Calculations on RbCsZn₂As₂ (space group P-3m1) with HSE06 hybrid DFT yield a unit cell volume of 180.5 Å³, a number of formula units Z of 1 and a volume per atom of 30.09 Å³.
Calculations on GaAl6As7 (space group I-4m2) with r²SCAN+rVV10 yield a unit cell volume of 635.5 Å³ and a number of formula units Z of 2.
Calculations on Zr₂Ir₂In (space group P4/mbm) with r2SCAN meta-GGA yield a cell volume of 189.6 Å³ and a number of atoms in the cell of 10.
With r2SCAN meta-GGA, we obtain for Sc₄Be₃Ge₄ (space group R3m) a unit-cell volume (hexagonal axes, 33 atoms) of 543.8 Å³ and a volume per atom of 16.48 Å³.
With AM05, we obtain for SrCaMgTeO6 (space group Cm) a volume of the unit cell of 243.3 Å³ and a number of atoms in the cell of 20.
Calculations on BeCd₃S₄ (space group I-42m) with PET-OMAD-S (machine-learned potential) yield a conventional cell volume of 344.2 Å³ and a number of atoms in the cell of 16.
Calculations on K3CaCr2O8H (space group C2/m) with r²SCAN+U yield a volume of the conventional unit cell (30 atoms) of 455.7 Å³.
Calculations on MoS2 (space group P-6m2) with PET-OMAD-S+D3(BJ) (machine-learned potential) yield a unit cell volume (9 atoms) of 151.0 Å³.
Calculations on sodium tin tribromide (space group P6₃) with r²SCAN+rVV10 yield a unit cell volume (Z = 2) of 316.5 Å³.
With DFT (PBEsol), we obtain for In₂H₂I₃Br (space group Fmm2) a volume of the conventional unit cell of 950.4 Å³, a number of formula units Z of 4 and a volume per atom of 29.70 Å³.
Calculations on Ti2ScN (space group R3m) with DFT (PBEsol) yield a cell volume V (hexagonal axes) of 176.5 Å³ and a number of atoms in the cell of 12.
With DFT (PBE), we obtain for Ni₆BeSi₂ (space group P-62m) a cell volume of 94.68 Å³, a number of formula units Z of 1 and a volume per atom of 10.52 Å³.
With r2SCAN meta-GGA, we obtain for Ca₂RhO₅ (space group Pnma) a unit cell volume (Z = 4) of 387.8 Å³.
Calculations on InGa₂Al₂Sb₅ (space group Imm2) with SevenNet-l3i5 (machine-learned potential) yield a cell volume of 624.3 Å³ and a number of formula units Z of 2.
Calculations on PdCu (space group R-3m) with MEAM (force field) yield a cell volume V (hexagonal axes) of 77.80 Å³ and a number of formula units Z of 3.
Calculations on NbAs (space group Fm-3m) with DFT (PBE) yield a volume of the conventional unit cell of 148.2 Å³, a number of atoms in the cell of 8 and a volume per atom of 18.53 Å³.
Calculations on Gd₂NdAl₁₂ (space group Immm) with PBE+U yield a cell volume of 612.3 Å³ and a number of atoms in the cell of 30.
Calculations on MgZnAsI (space group P-3m1) with r2SCAN meta-GGA yield a cell volume (8 atoms) of 201.5 Å³.
Calculations on Co₁₆CuSi₁₅ (space group Fm-3m) with r2SCAN meta-GGA yield a unit cell volume (128 atoms) of 1341 Å³.
With MACE-MPA-0 (machine-learned potential), we obtain for PtCoO₂ delafossite a unit-cell volume (hexagonal axes) of 130.4 Å³ and a number of atoms in the cell of 12.
With MACE-MPA-0 (machine-learned potential), we obtain for Ni6N (space group P-31m) a volume of the unit cell of 70.98 Å³ and a number of formula units Z of 1.
With SevenNet-l3i5 (machine-learned potential), we obtain for V₆GeSi (space group Pm-3) a cell volume V of 106.4 Å³ and a number of formula units Z of 1.
Calculations on Sc₂Zr₅O₁₃ (space group P-1) with r2SCAN meta-GGA yield a cell volume of 458.4 Å³ and a number of formula units Z of 2.
Calculations on SrNiH6 (space group R-3m) with AM05 yield a cell volume V (hexagonal axes) of 219.2 Å³, a number of formula units Z of 3 and a volume per atom of 9.132 Å³.